First-principles data

Within r2SCAN, harmonic, at constant volume, δ-Al$_{3}$Pd$_{2}$ is found to have a C$_{v}$ (r2SCAN, harmonic, T = 298 K) of 113.0 J/(mol K).

Within r2SCAN, NiCo$_{2}$Zr$_{6}$ (Immm) is found to have an energy above the hull (EAH) of 101 meV atom⁻¹, an E$_{coh}$ of 5.50 eV/atom, a DOS at the Fermi level of 0.84 per eV per atom, a band-structure Sommerfeld coefficient γ$_{band}$ of 17.73 mJ/(mol K²) and a density of 7.08 g/cm3.

Zn$_{4}$Au$_{2}$Cu$_{5}$ (C2/m) was studied in r2SCAN, where its energy above the hull (EAH) equals 27 meV atom⁻¹, its E$_{coh}$ equals 3.04 eV/atom, its DOS at the Fermi level equals 0.27 per eV per atom, its band-structure Sommerfeld coefficient γ$_{band}$ equals 7.0 mJ/(mol K²), its density equals 10.98 g/cm3 and its E$_{form}$ (SOC) equals -0.116 eV/atom.

In the lab, Ca2SiO4 (β (larnite), P21/c) shows a standard entropy of 127.6 J/(mol K) (298.15 K). K2NiF4-type Ca2SiO4 (I4/mmm) was studied in r2SCAN, where its S$_{vib}$ at 50 K equals 2.1 J/(mol K), its S$_{vib}$ at 100 K equals 16.8 J/(mol K), its S$_{vib}$ at 200 K equals 63.0 J/(mol K), its S$_{vib}$ at 298 K equals 107.8 J/(mol K), its S$_{vib}$ at 600 K equals 209.3 J/(mol K) and its S$_{vib}$ at 1000 K equals 294.0 J/(mol K).

Ga$_{4}$Yb (C2/m) was studied in r2SCAN, where its energy above the hull (EAH) equals 0.0 meV atom⁻¹, its E$_{coh}$ equals 3.10 eV/atom, its DOS at the Fermi level equals 0.24 per eV per atom, its band-structure Sommerfeld coefficient γ$_{band}$ equals 2.80 mJ/(mol K²), its density equals 7.76 g/cm3 and its E$_{form}$ (SOC) equals -0.417 eV/atom.

Within r2SCAN+rVV10, LaMg8Sb6 (R-3) is found to have an energy above the hull (EAH) of 21 meV atom⁻¹, an E$_{coh}$ of 2.96 eV/atom, a DOS at the Fermi level of 0.18 per eV per atom, a band-structure Sommerfeld coefficient γ$_{band}$ of 6.6 mJ/(mol K²), a density of 4.32 g/cm3 and an E$_{form}$ (SOC) of -0.592 eV/atom.

Rh$_{5}$V$_{2}$Ge (Pbam) was studied in r2SCAN, where its energy above the hull (EAH) equals 0.0 meV atom⁻¹, its E$_{coh}$ equals 5.54 eV/atom, its DOS at the Fermi level equals 0.87 per eV per atom, its band-structure Sommerfeld coefficient γ$_{band}$ equals 16.32 mJ/(mol K²) and its density equals 10.5 g/cm3.

Within r2SCAN+U, MnAg$_{2}$TeO$_{6}$ (R3) is found to have a Cv (T = 50 K) of 47 J/(mol K), a Cv (T = 100 K) of 90 J/(mol K), a Cv (T = 200 K) of 154 J/(mol K), a Cv (T = 298 K) of 192 J/(mol K), a Cv (T = 600 K) of 232 J/(mol K) and a Cv (T = 1000 K) of 243 J/(mol K).